FNW in P63cm was studied in r²SCAN, where its cell volume (36 atoms) equals 422.6 Å³.
η-CCo3Mo3 was studied in r²SCAN, where its cell volume (Z = 16) equals 1351 Å³ and its volume per atom equals 12.06 Å³.
AgAuTe in Cmcm was studied in optB88-vdW (remark: doubtful: it relaxed to a cell whose proportions differ from the given one's by over 8%), where its cell volume equals 300.3 Å³ and its number of formula units Z equals 4.
Within LDA, Pt3Rh in Cmmm is found to have a cell volume (Z = 2) of 114.9 Å³ and a volume per atom of 14.36 Å³.
Within r²SCAN, InLiO2 in P63/mmc is found to have a cell volume of 108.2 Å³ and a number of atoms in the cell of 8.
Within MACE-MPA-0 (machine-learned potential), HfO4W in P21/c is found to have a cell volume (Z = 2) of 151.0 Å³.
ordered Cd0.75Hg0.25S0.75Se0.25 in P4/mmm was studied in PET-OMat-S (machine-learned potential), where its cell volume equals 174.5 Å³ and its number of atoms in the cell equals 8.
Within PBEsol, Cu2FeGaTe4 in I-4 is found to have a cell volume (Z = 2) of 413.5 Å³.
Within LDA, zinc-blende CdTe in F-43m is found to have a cell volume (8 atoms) of 260.4 Å³.
Nb4Ni4O24Sb3Ta in P-1 was studied in r2SCAN+U, where its cell volume equals 813.6 Å³ and its number of atoms in the cell equals 72.
Within GFN1-xTB (tight binding), Si5Sn7 in P3m1 is found to have a cell volume (Z = 1) of 342.9 Å³.
Within PBEsol, Mg2Pd3Pt9Sc2 in Fmm2 is found to have a cell volume (64 atoms) of 970.4 Å³.
Ga2Hf6Ni in P-62m was studied in r²SCAN, where its cell volume equals 172.5 Å³ and its number of formula units Z equals 1.
Within PBEsol, AlInO3 in P63/mmc is found to have a cell volume of 109.5 Å³ and a number of atoms in the cell of 10.
GaNOZn in Pmn21 was studied in r²SCAN, where its cell volume (8 atoms) equals 96.64 Å³ and its volume per atom equals 12.08 Å³.
Within PBEsol, Cd2Zn6SeSTe6 in Cm is found to have a cell volume of 881.4 Å³, a number of atoms in the cell of 32 and a volume per atom of 27.54 Å³.
Within PBE, cubic CTa is found to have a cell volume of 88.70 Å³ and a number of formula units Z of 4.
Within r²SCAN, Cl6InSr2Tl in R3 is found to have a cell volume (hexagonal axes, Z = 3) of 1015 Å³.
C5Si4Zr in R3m was studied in GFN1-xTB (tight binding), where its cell volume (hexagonal axes, Z = 3) equals 371.3 Å³.
C4Hf3Mg in Pm-3m was studied in HSE06, where its cell volume equals 99.86 Å³, its number of formula units Z equals 1 and its volume per atom equals 12.48 Å³.
AgAl2S4 in P-42m was studied in r²SCAN, where its cell volume (7 atoms) equals 154.3 Å³.
Within PBEsol, Cd3MgO4 in Pm-3m is found to have a cell volume of 99.03 Å³, a number of formula units Z of 1 and a volume per atom of 12.38 Å³.
Ca5GaPd2 in I4/mcm was studied in r²SCAN, where its cell volume (32 atoms) equals 866.2 Å³.
Within HSE06, F6GaKTl2 in Fm-3m is found to have a cell volume of 703.6 Å³ and a number of formula units Z of 4.
GaTe3Y4 in P2/c was studied in r2SCAN+rVV10, where its cell volume (16 atoms) equals 455.8 Å³.
NiIr2Cu21 in P2/m was studied in PBEsol, where its cell volume (Z = 1) equals 277.6 Å³.
rock-salt BaSe was studied in PBEsol, where its cell volume (Z = 4) equals 280.8 Å³.
C2TeY2 in C2/c was studied in r2SCAN+rVV10, where its cell volume (20 atoms) equals 399.4 Å³.
Within PET-MAD-S 1.6 (machine-learned potential), ordered Fr2Sb0.5As2.5 in Cm is found to have a cell volume of 912.4 Å³, a number of atoms in the cell of 20 and a volume per atom of 45.62 Å³.
Within MACE-MPA-0+D3(BJ) (machine-learned potential), double perovskite Ba2MgO6Te is found to have a cell volume (Z = 4) of 547.2 Å³.
Within r2SCAN+rVV10, NiPS3 in C2/m is found to have a cell volume (20 atoms) of 369.8 Å³.
Within r2SCAN+rVV10, BiInO3 in Pna21 is found to have a cell volume of 278.6 Å³ and a number of atoms in the cell of 20.